First-principles data

Formula & Space group & Method & Result \\
\hline
Ba$_4$SiGe$_3$ & Cm, No. 8 & PBEsol & unit cell volume 498.8 Å³; number of formula units Z 2 \\
monoclinic dicopper tin trisulfide & - & PET-OMat-S (machine-learned potential) & cell volume (24 atoms) 490.7 Å³ \\
Pt$_5$TlAs & P4/mmm, No. 123 & r²SCAN & cell volume (7 atoms) 117.2 Å³ \\
KRhIn & F$\bar{4}$3m, No. 216 & PBE & volume of the unit cell (Z = 4) 319.1 Å³ \\
cubic lithium bismuthide & - & PBE+D3 & unit cell volume (16 atoms) 289.6 Å³ \\
Y$_3$PbC & Pm$\bar{3}$m, No. 221 & PBE & unit-cell volume (5 atoms) 118.9 Å³ \\
Y$_2$CuS$_4$ & P2$_1$/m, No. 11 & r²SCAN & volume of the conventional unit cell 274.7 Å³; number of atoms in the cell 14 \\
Pd2SiGe & Pmc21 & PET-OMAD-S (machine-learned potential) & cell volume V (8 atoms) 121.3 Å³ \\
RuCo$_2$NiSi$_8$ & P2/m, No. 10 & SevenNet-l3i5 (machine-learned potential) & volume of the unit cell 161.4 Å³; number of atoms in the cell 12 \\
CuTaS$_3$ & Pnma, No. 62 & HSE06+D3 & cell volume (20 atoms) 374.2 Å³; volume per atom 18.71 Å³ \\
Zr$_3$Pt$_2$Ga$_4$ & C2/m, No. 12 & r²SCAN & volume of the unit cell 312.5 Å³; number of formula units Z 2 \\
VMoSe$_4$ & P$\bar{6}$m2, No. 187 & rev-vdW-DF2 & cell volume V (Z = 1) 121.6 Å³ \\
cobalt(III) chloride (CoCl$_3$) & R$\bar{3}$, No. 148 & r2SCAN+rVV10 & unit cell volume (hexagonal axes, Z = 6) 475.2 Å³ \\
divanadium hydride (V$_2$H) & C2/m, No. 12 & optB88-vdW & unit cell volume (Z = 2) 57.54 Å³ \\
Sc$_4$BSe$_3$ & R$\bar{3}$m, No. 166 & r²SCAN & cell volume (hexagonal axes, Z = 3) 461.5 Å³ \\
AlGa$_3$O$_6$ & Cm, No. 8 & PET-MAD-S 1.6 (machine-learned potential) & conventional cell volume (20 atoms) 203.5 Å³ \\
Cu2ZnI4 & P-42m & OFR2 & cell volume 208.2 Å³; number of formula units Z 1; volume per atom 29.75 Å³ \\
Ti$_5$Fe$_3$ & Im$\bar{3}$m, No. 229 & r²SCAN & volume of the conventional unit cell (16 atoms) 233.3 Å³ \\
CsVN$_2$ & Fd$\bar{3}$m, No. 227 & r²SCAN & unit cell volume (32 atoms) 575.4 Å³; volume per atom 17.98 Å³ \\
Au$_4$Cu & I4/mmm, No. 139 & EAM (force field) & volume of the unit cell (Z = 2) 159.7 Å³ \\
alpha-lanthanum sulfide & - & r2SCAN+rVV10 & volume of the conventional unit cell (20 atoms) 498.8 Å³ \\
Sc$_3$TaC$_4$ & Pm$\bar{3}$m, No. 221 & r²SCAN & volume of the unit cell (Z = 1) 96.08 Å³ \\
Mg$_3$CdO$_4$ & P3m1, No. 156 & PBEsol & unit cell volume 103.4 Å³; number of atoms in the cell 8 \\
LaNbNi$_{10}$ & Pmmm, No. 47 & r²SCAN & unit-cell volume (Z = 1) 155.9 Å³ \\
Cs$_2$CdSeS & Ima2, No. 46 & MACE-MPA-0 (machine-learned potential) & unit cell volume (Z = 4) 760.3 Å³ \\
SrCa2Fe6As6 & C2/m & r²SCAN & unit-cell volume (30 atoms) 572.1 Å³; volume per atom 19.07 Å³ \\
ScAuIn & P-62c & r²SCAN & volume of the unit cell 366.7 Å³; number of formula units Z 6 \\
Tl$_2$Mn(TeO$_3$)$_2$ & R$\bar{3}$m, No. 166 & r²SCAN & cell volume (hexagonal axes, 33 atoms) 593.7 Å³ \\
Fe$_3$Ni$_2$ & Pmna, No. 53 & PBEsol & conventional cell volume (Z = 2) 109.8 Å³; volume per atom 10.98 Å³ \\
Mg$_4$IrCu$_2$ & R$\bar{3}$m, No. 166 & PBEsol & volume of the conventional unit cell (hexagonal axes) 349.0 Å³; number of atoms in the cell 21 \\
Pb$_2$HgSeTe$_2$ & Imm2, No. 44 & r2SCAN+SOC & cell volume 369.9 Å³; number of atoms in the cell 12 \\
Hf3RuN4 & Cmmm & PBEsol & volume of the conventional unit cell 179.1 Å³; number of atoms in the cell 16 \\